First-principles data

BiMn2Se4 [No. 63]
functional: r²SCAN
energy above the convex hull: 52 meV/atom
cohesive energy Ec: 3.34 eV per atom
D(EF): 0.29 per eV per atom
unrenormalized Sommerfeld coefficient γ0: 4.83 mJ/(mol K²)
ρ: 6.66 g/cm3
DFT+SOC formation energy: -0.613 eV per atom

CaPdPt2 [No. 166]
functional: r²SCAN
energy above the convex hull: 5 meV/atom
cohesive energy Ec: 5.17 eV per atom
D(EF): 0.59 per eV per atom
unrenormalized Sommerfeld coefficient γ0: 5.60 mJ/(mol K²)
ρ: 12.17 g/cm3
DFT+SOC formation energy: -0.763 eV per atom

Ca2Pd3InGa4 [P-4m2]
functional: r²SCAN
energy above the convex hull: 53 meV/atom
cohesive energy Ec: 3.68 eV per atom
D(EF): 0.46 per eV per atom
unrenormalized Sommerfeld coefficient γ0: 10.9 mJ/(mol K²)
ρ: 6.69 g/cm3

La2PtAl [No. 38]
functional: r²SCAN
energy above the convex hull: 73 meV/atom
cohesive energy Ec: 5.09 eV per atom
D(EF): 1.01 per eV per atom
unrenormalized Sommerfeld coefficient γ0: 9.56 mJ/(mol K²)
ρ: 7.64 g/cm3
DFT+SOC formation energy: -0.804 eV per atom

CeCr2B6 [Immm]
functional: r²SCAN
energy above the convex hull: 0.0 meV/atom
cohesive energy Ec: 5.93 eV per atom
D(EF): 0.32 per eV per atom
unrenormalized Sommerfeld coefficient γ0: 6.75 mJ/(mol K²)
ρ: 6.19 g/cm3

ScPtAuIn [F-43m]
functional: r²SCAN
energy above the convex hull: 55 meV/atom
cohesive energy Ec: 4.72 eV per atom
D(EF): 0.45 per eV per atom
unrenormalized Sommerfeld coefficient γ0: 4.20 mJ/(mol K²)
ρ: 12.51 g/cm3
DFT+SOC formation energy: -0.822 eV per atom

BaPd6In12 [No. 166]
functional: r²SCAN
energy above the convex hull: 70 meV/atom
cohesive energy Ec: 3.40 eV per atom
D(EF): 0.41 per eV per atom
unrenormalized Sommerfeld coefficient γ0: 18.4 mJ/(mol K²)
ρ: 8.41 g/cm3

CoNb2Se6 [No. 12]
functional: r2SCAN+rVV10
energy above the convex hull: 60 meV/atom
cohesive energy Ec: 4.59 eV per atom
D(EF): 0.13 per eV per atom
unrenormalized Sommerfeld coefficient γ0: 2.70 mJ/(mol K²)
ρ: 6.07 g/cm3

Sr3Ag4Al4 [I-43m]
functional: r²SCAN
energy above the convex hull: 23 meV/atom
cohesive energy Ec: 3.11 eV per atom
D(EF): 0.89 per eV per atom
unrenormalized Sommerfeld coefficient γ0: 23.1 mJ/(mol K²)
ρ: 4.99 g/cm3

Sr6Pd2N [No. 14]
functional: r²SCAN
energy above the convex hull: 29 meV/atom
cohesive energy Ec: 3.15 eV per atom
D(EF): 0.48 per eV per atom
unrenormalized Sommerfeld coefficient γ0: 10.17 mJ/(mol K²)
ρ: 4.27 g/cm3

Fe2P3Se [No. 6]
functional: r²SCAN
energy above the convex hull: 75 meV/atom
cohesive energy Ec: 4.01 eV per atom
D(EF): 0.16 per eV per atom
unrenormalized Sommerfeld coefficient γ0: 2.34 mJ/(mol K²)
ρ: 5.72 g/cm3

Pr5Co19B6 [P6/mmm]
functional: r²SCAN
energy above the convex hull: 90 meV/atom
D(EF): 0.54 per eV per atom
unrenormalized Sommerfeld coefficient γ0: 37.8 mJ/(mol K²)
ρ: 8.30 g/cm3
M_tot (excl. 4f): 18.81 μB per formula unit

InTe2 [No. 63]
functional: r2SCAN+rVV10
energy above the convex hull: 67 meV/atom
cohesive energy Ec: 2.84 eV per atom
D(EF): 0.25 per eV per atom
unrenormalized Sommerfeld coefficient γ0: 1.80 mJ/(mol K²)
ρ: 6.65 g/cm3
DFT+SOC formation energy: -0.288 eV per atom

YNiCu2 [No. 63]
functional: r²SCAN
energy above the convex hull: 42 meV/atom
cohesive energy Ec: 4.37 eV per atom
D(EF): 0.46 per eV per atom
unrenormalized Sommerfeld coefficient γ0: 4.32 mJ/(mol K²)
ρ: 7.37 g/cm3

Li2PtAl [No. 216]
functional: r²SCAN
energy above the convex hull: 0.0 meV/atom
cohesive energy Ec: 3.83 eV per atom
D(EF): 0.33 per eV per atom
unrenormalized Sommerfeld coefficient γ0: 3.12 mJ/(mol K²)
ρ: 7.21 g/cm3
DFT+SOC formation energy: -0.714 eV per atom

MgRuSi [No. 62]
functional: r²SCAN
energy above the convex hull: 0.0 meV/atom
cohesive energy Ec: 4.74 eV per atom
D(EF): 0.36 per eV per atom
unrenormalized Sommerfeld coefficient γ0: 2.58 mJ/(mol K²)
ρ: 5.55 g/cm3

Zr2TiNi3PdAs4 [No. 6]
functional: r²SCAN
energy above the convex hull: 39 meV/atom
cohesive energy Ec: 4.97 eV per atom
D(EF): 0.20 per eV per atom
unrenormalized Sommerfeld coefficient γ0: 5.2 mJ/(mol K²)
ρ: 7.53 g/cm3

Hf3Ni5 [No. 63]
functional: r²SCAN
energy above the convex hull: 40 meV/atom
cohesive energy Ec: 5.75 eV per atom
D(EF): 0.63 per eV per atom
unrenormalized Sommerfeld coefficient γ0: 11.84 mJ/(mol K²)
ρ: 11.98 g/cm3
DFT+SOC formation energy: -0.467 eV per atom

Y2PdZn2 [No. 12]
functional: r²SCAN
energy above the convex hull: 61 meV/atom
cohesive energy Ec: 3.64 eV per atom
D(EF): 0.62 per eV per atom
unrenormalized Sommerfeld coefficient γ0: 7.35 mJ/(mol K²)
ρ: 6.51 g/cm3

Y6As3TeSe2 [No. 12]
functional: r2SCAN+rVV10
energy above the convex hull: 17 meV/atom
cohesive energy Ec: 5.51 eV per atom
D(EF): 0.35 per eV per atom
unrenormalized Sommerfeld coefficient γ0: 9.8 mJ/(mol K²)
ρ: 5.78 g/cm3
DFT+SOC formation energy: -1.915 eV per atom

Y3Rh2Sn3 [No. 189]
functional: r²SCAN
energy above the convex hull: 85 meV/atom
cohesive energy Ec: 4.97 eV per atom
D(EF): 0.54 per eV per atom
unrenormalized Sommerfeld coefficient γ0: 10.16 mJ/(mol K²)
ρ: 7.53 g/cm3
DFT+SOC formation energy: -0.841 eV per atom

Rb5Tl9 [No. 189]
functional: r²SCAN
energy above the convex hull: 0.0 meV/atom
cohesive energy Ec: 1.78 eV per atom
D(EF): 0.44 per eV per atom
unrenormalized Sommerfeld coefficient γ0: 14.4 mJ/(mol K²)
ρ: 6.73 g/cm3
DFT+SOC formation energy: -0.209 eV per atom

Ca3Ag5F12 [No. 189]
functional: r²SCAN
energy above the convex hull: 91 meV/atom
cohesive energy Ec: 4.04 eV per atom
D(EF): 0.22 per eV per atom
unrenormalized Sommerfeld coefficient γ0: 10.2 mJ/(mol K²)
ρ: 5.13 g/cm3

MgZrPtCu [No. 216]
functional: r²SCAN
energy above the convex hull: 27 meV/atom
cohesive energy Ec: 4.89 eV per atom
D(EF): 0.61 per eV per atom
unrenormalized Sommerfeld coefficient γ0: 5.80 mJ/(mol K²)
ρ: 9.30 g/cm3
DFT+SOC formation energy: -0.637 eV per atom